* LiLa2RuO6 (space group P21/c): r2SCAN meta-GGA energy above the convex hull 0.0 meV/atom, cohesion energy 5.99 eV per atom, density ρ 6.51 g cm⁻³
* Sc₂Rh₄GaGe (space group P4/mmm): r2SCAN meta-GGA principal EFG component V_zz at the Ge site 0.80 ×10²¹ V/m², asymmetry parameter of the electric field gradient at Ge 0.00, modulus of the germanium nuclear quadrupole coupling e²Qq/h 3.78 MHz, highest nuclear quadrupole resonance frequency of germanium 0.630 MHz
* Sr₃Ir₄Si₄ (space group I4̄3m): r2SCAN meta-GGA DOS at the Fermi level 0.49 per eV per atom
* FeRh2S4 (space group Fd-3m), (111) surface, ending in half a plane of Rh over S: r2SCAN meta-GGA magnetic moment within the atomic spheres of the uppermost Fe atoms 3.06 Bohr magnetons